{"formula": "BGaP2", "sg": "P-4m2", "xc": "DFT (PBEsol)", "S(298.15 K) [J/(mol K)]": 73.64}
{"formula": "Mo2WNb", "sg": "Cmmm", "xc": "DFT (PBEsol)", "lowest ω_opt(Γ) (< 0 if imaginary) [cm-1]": 97.94, "mean coefficient of linear thermal expansion at room temperature [10⁻⁶/K]": 4.891, "mean Gruneisen parameter ⟨γ⟩ (300 K)": 1.581, "heat capacity at room temperature under constant pressure [J/(mol K)]": 95.00, "S(298.15 K) [J/(mol K)]": 118.28}
{"formula": "Cu", "case": "at 6 GPa", "xc": "DFT (PBEsol)", "mean coefficient of linear thermal expansion at room temperature [10⁻⁶/K]": 11.74, "mean Gruneisen parameter ⟨γ⟩ (300 K)": 1.935, "heat capacity at room temperature under constant pressure [J/(mol K)]": 23.91, "S(298.15 K) [J/(mol K)]": 29.88, "lab value": "Cu (Fm-3m) at ambient pressure: linear thermal expansion coefficient = 16.8 10⁻⁶/K (OFHC copper), Grüneisen parameter = 1.98 (298 K, from thermodynamic data), standard entropy = 33.2 J/(mol K) (298 K); Cu (fcc, Fm-3m) at ambient pressure: heat capacity = 24.5 J/(mol K) (293 K)"}
{"formula": "delafossite AlCuO2", "sg": "R-3m", "xc": "PET-OMAD-S (machine-learned potential)", "lowest ω_opt(Γ) (< 0 if imaginary) [cm-1]": 142.6, "mean coefficient of linear thermal expansion at room temperature [10⁻⁶/K]": 6.786, "basal-plane linear expansion coefficient α⊥ at room temperature [10⁻⁶/K]": 10.58, "linear expansion coefficient α∥c at room temperature [10⁻⁶/K]": -0.803, "mean Gruneisen parameter ⟨γ⟩ (300 K)": 1.172, "heat capacity at room temperature under constant pressure [J/(mol K)]": 71.84, "lab value": "linear thermal expansion coefficient = 11 10⁻⁶/K (delafossite, along a), linear thermal expansion coefficient = 4.1 10⁻⁶/K (delafossite, along c), linear thermal expansion coefficient = 4.1 10⁻⁶/K (delafossite, along c, 298 to 1273 K)"}
{"formula": "OsGdCaH6", "sg": "F-43m", "case": "element: H", "xc": "a learned potential, harmonic, on a structure that the potential relaxed and DFT didn't", "edge ratio ν_high/ν_low of the lowest-lying vibrational band gap predicted by an ML potential (1 for a gapless spectrum)": 1.59, "MLIP zero-point energy E_ZPE [meV per atom]": 142.3, "vibrational entropy at 298 K by a learned potential [J/(mol K)]": 130.5, "hydrogen phonon band centre from a machine-learned interatomic potential [cm-1]": 1079, "one-dimensional root-mean-square displacement of hydrogen at 298 K (MLIP) [Å]": 0.153}
{"formula": "InZn2CuO4", "sg": "P-3m1", "xc": "a learned potential, harmonic, at constant volume, on a structure that the potential relaxed and DFT didn't", "harmonic phonon heat capacity at 298 K calculated with a machine-learned potential [J/(mol K)]": 157.6}
{"formula": "C14 Laves phase Tc2Sc", "case": "temperature: 300", "xc": "self-consistent phonons (a learned potential corrected by PBEsol, on DFT's structure as the potential relaxed it when warm)", "S_vib(300 K) from SCPH with a PBEsol-corrected MLIP [J/(mol K)]": 94.2, "T_min for dynamical stability (SCPH, PBEsol-corrected MLIP) [K]": 0.0}
{"formula": "LaRe6Ge2", "sg": "P4/mmm", "case": "element: Ge", "xc": "a learned potential, harmonic, at constant volume, on a structure that the potential relaxed and DFT didn't", "harmonic phonon heat capacity at 298 K calculated with a machine-learned potential [J/(mol K)]": 213.3}
{"formula": "Ba2CrTaO6", "sg": "Fm-3m", "case": "temperature: 300", "xc": "PET-OMat, anharmonic (SCPH), at 300 K, on a structure that the potential relaxed and DFT didn't", "equilibrium volume at room temperature (SCPH, MLIP) [A^3/atom]": 13.74, "vibrational entropy at 300 K by SCPH in a learned potential [J/(mol K)]": 223}
{"formula": "MoPbCa2O6", "sg": "Pc", "xc": "a learned potential, harmonic, on a structure that the potential relaxed and DFT didn't", "edge ratio ν_high/ν_low of the lowest-lying vibrational band gap predicted by an ML potential (1 for a gapless spectrum)": 1.03, "MLIP zero-point energy E_ZPE [meV per atom]": 59.7, "vibrational entropy at 298 K by a learned potential [J/(mol K)]": 228}
{"formula": "half-Heusler NiMgSb", "sg": "F-43m", "xc": "DFT-LDA", "lowest ω_opt(Γ) (< 0 if imaginary) [cm-1]": 184.2, "mean coefficient of linear thermal expansion at room temperature [10⁻⁶/K]": 12.51, "mean Gruneisen parameter ⟨γ⟩ (300 K)": 1.702, "heat capacity at room temperature under constant pressure [J/(mol K)]": 71.97, "S(298.15 K) [J/(mol K)]": 93.18}
{"formula": "OsBeGe", "sg": "I4mm", "case": "element: Ge", "xc": "PBEsol, harmonic, at constant volume", "PBEsol harmonic phonon heat capacity CV at 298 K [J/(mol K)]": 63.9}
{"formula": "rock-salt RbF", "sg": "Fm-3m", "xc": "DFT (PBE)", "mean coefficient of linear thermal expansion at room temperature [10⁻⁶/K]": 39.08, "mean Gruneisen parameter ⟨γ⟩ (300 K)": 1.704, "heat capacity at room temperature under constant pressure [J/(mol K)]": 51.24, "S(298.15 K) [J/(mol K)]": 83.88, "lab value": "linear thermal expansion coefficient = 34 10⁻⁶/K (NaCl structure, 298 K, dilatometer), Grüneisen parameter = 1.43, heat capacity = 50.7 J/(mol K) (298 K), standard entropy = 75.3 J/(mol K) (rock-salt, 298 K)"}
{"formula": "TiBe2La2O7", "sg": "P-421m", "xc": "a learned potential, harmonic, on a structure that the potential relaxed and DFT didn't", "edge ratio ν_high/ν_low of the lowest-lying vibrational band gap predicted by an ML potential (1 for a gapless spectrum)": 1.06, "MLIP zero-point energy E_ZPE [meV per atom]": 77.8, "vibrational entropy at 298 K by a learned potential [J/(mol K)]": 206}
{"formula": "defect chalcopyrite Ga2HgTe4", "xc": "DFT (PBEsol)", "lowest ω_opt(Γ) (< 0 if imaginary) [cm-1]": 42.22, "mean coefficient of linear thermal expansion at room temperature [10⁻⁶/K]": 9.913, "mean Gruneisen parameter ⟨γ⟩ (300 K)": 0.715, "heat capacity at room temperature under constant pressure [J/(mol K)]": 170.24, "S(298.15 K) [J/(mol K)]": 316.54}
{"formula": "Al2CuCl7", "sg": "C2", "xc": "PET-MAD, harmonic (on a structure that the potential relaxed and DFT didn't)", "edge ratio ν_high/ν_low of the lowest-lying vibrational band gap predicted by an ML potential (1 for a gapless spectrum)": 1.31, "MLIP zero-point energy E_ZPE [meV per atom]": 37.7, "vibrational entropy at 298 K by a learned potential [J/(mol K)]": 352, "harmonic phonon heat capacity at 298 K calculated with a machine-learned potential [J/(mol K)]": 223}